Simulation summary

TPSS predicts that Fe2 Pt1 Rh5 (space group I4/mmm, #139) has a magnetic moment per formula unit of 7.80 μB.
r2SCAN gives Fe2 Mn3 Ni9 Pd1 (space group Imm2, #44) (remark: another spin order may be lower) a magnetic moment per formula unit of 23.60 μB.
r2SCAN+D4 predicts that Ge29Se27 (space group Cm) has a magnetic moment per formula unit of 0.00 μB.
r2SCAN gives Ba3CaBi2 (space group P4/mmm) a magnetic moment per formula unit of 0.00 μB.
PBE gives La1 Pb1 Pt1 (space group P-62m, #189) a magnetic moment per formula unit of 0.00 μB.
r2SCAN gives Li5 O4 Y1 (space group P2/m, #10) a magnetic moment per formula unit of 0.00 μB.
r2SCAN predicts that Co2 Fe4 Ir1 Ni1 (space group P4/mmm, #123) has a magnetic moment per formula unit of 17.8 μB.
r2SCAN predicts that Ag3 In8 Sr3 (space group Immm, #71) has a magnetic moment per formula unit of 0.00 μB.
PBE gives Al1 Re1 Si1 (space group P4/mmm, #123) a magnetic moment per formula unit of 0.00 μB.
r2SCAN+U gives Ge3 Ni3 O12 V2 (space group I212121, #24) (remark: the magnetic order is undecided) a magnetic moment per formula unit of 2.0 μB.
r2SCAN+rVV10 gives Sr2AcN2 (space group P-3m1) a magnetic moment per formula unit of 0.00 μB.
HSEsol gives scheelite-type BaMoO4 (space group I41/a) a magnetic moment per formula unit of 0.00 μB.
r2SCAN predicts that Mg1 O8 P2 Sr2 (space group P21/c, #14) has a magnetic moment per formula unit of 0.00 μB.
r2SCAN+U gives Fe2 Mn3 O24 P6 Sb1 (space group P1, #1) a magnetic moment per formula unit of 0.00 μB.
BEEF-vdW gives Cu1 F4 Mg1 (space group P21/c, #14) a magnetic moment per formula unit of 1.00 μB.
PBEsol predicts that Ba3 Ir1 O6 (space group C2/m, #12) (remark: not the ground state) has a magnetic moment per formula unit of 2.92 μB.